Calculated properties

When YbOCl in R-3m (at 300 K) is calculated with r2SCAN+rVV10, the median vg of heat-carrying phonons along the κ_max direction is 2.0 km s⁻¹ and the median lifetime of heat-carrying phonons along the direction of highest thermal conductivity is 19 ps.
When potassium iron selenide (KFe2Se3) in Cmcm (at 300 K) is calculated with DFT (r2SCAN), the median speed of heat-carrying phonons along the lowest-κ direction is 1.0 km s⁻¹ and the median relaxation time of heat-carrying phonons along the lowest-κ direction is 4.4 ps.
We ran r2SCAN+rVV10 on Nb3SeI3Br4 in P3m1 (at 600 K) and found that its median speed of heat-carrying phonons along the lowest-κ direction is 1.3 km s⁻¹ and its median relaxation time of heat-carrying phonons along the lowest-κ direction is 16 ps.
When vanadium molybdenum sulfide (V3MoS8) in Cm (at 300 K) is calculated with r2SCAN+rVV10, the median vg of heat-carrying phonons along the κ_max direction is 3.3 km s⁻¹ and the median lifetime of heat-carrying phonons along the direction of highest thermal conductivity is 17 ps.
When CsPbPO4 in Pnma (at 300 K) is calculated with DFT (r2SCAN), the median group velocity of heat-carrying phonons is 1.4 km s⁻¹ and the median heat-carrier lifetime is 4.0 ps.
We ran DFT (r2SCAN) on lithium copper oxide (Li2CuO2) in Immm (at 300 K) and found that its median speed of heat-carrying phonons along the lowest-κ direction is 2.6 km s⁻¹ and its median relaxation time of heat-carrying phonons along the lowest-κ direction is 12 ps.
We ran r2SCAN+rVV10 on shcherbinaite (V2O5) (at 300 K) and found that its median vg of heat-carrying phonons along the κ_max direction is 3.1 km s⁻¹ and its median lifetime of heat-carrying phonons along the direction of highest thermal conductivity is 5.0 ps.
We ran DFT (r2SCAN) on strontium indium rhodium oxide (Sr2InRh3O8) in R3m (at 600 K) and found that its median vg of heat-carrying phonons along the κ_max direction is 2.1 km s⁻¹ and its median lifetime of heat-carrying phonons along the direction of highest thermal conductivity is 1.0 ps.
We ran DFT (r2SCAN) on LiAg3Ru2O6 in C2/m (at 300 K) and found that its median vg of heat-carrying phonons along the κ_max direction is 3.3 km s⁻¹ and its median lifetime of heat-carrying phonons along the direction of highest thermal conductivity is 23 ps.
We ran r2SCAN+U on Ba2VO(PO4)2 in C2/c (at 300 K) and found that its median speed of heat-carrying phonons along the lowest-κ direction is 1.7 km s⁻¹ and its median relaxation time of heat-carrying phonons along the lowest-κ direction is 3.0 ps.
When PbLa3VO8 in Cmcm (at 300 K) is calculated with DFT (r2SCAN), the median speed of heat-carrying phonons along the lowest-κ direction is 1.6 km s⁻¹ and the median relaxation time of heat-carrying phonons along the lowest-κ direction is 13 ps.
When orthorhombic Ga2Se3 (at 600 K) is calculated with r2SCAN+rVV10, the median speed of heat-carrying phonons along the lowest-κ direction is 1.3 km s⁻¹ and the median relaxation time of heat-carrying phonons along the lowest-κ direction is 14 ps.
When KAgZrSeS2 in P21/m (at 300 K) is calculated with DFT (r2SCAN), the median speed of heat-carrying phonons along the lowest-κ direction is 1.3 km s⁻¹ and the median relaxation time of heat-carrying phonons along the lowest-κ direction is 18 ps.
When Sr2ZnBiP in P21/m (at 600 K) is calculated with r2SCAN+rVV10, the median vg of heat-carrying phonons along the κ_max direction is 1.5 km s⁻¹ and the median lifetime of heat-carrying phonons along the direction of highest thermal conductivity is 6.4 ps.
When BeBr2 in Ibam (at 300 K) is calculated with r2SCAN+rVV10, the median speed of heat-carrying phonons along the lowest-κ direction is 1.1 km s⁻¹ and the median relaxation time of heat-carrying phonons along the lowest-κ direction is 9.1 ps.
We ran r2SCAN+U+rVV10 on manganese palladium oxide (Mn2PdO6) in C2/m (at 300 K) and found that its median speed of heat-carrying phonons along the lowest-κ direction is 1.4 km s⁻¹ and its median relaxation time of heat-carrying phonons along the lowest-κ direction is 48 ps.